Calculated properties

| compound | space group | method | conventional cell volume (Z = 2) [Å³] |
|---|---|---|---|
| Ca2NiWO6 | I4/m | PBE | 235.9 |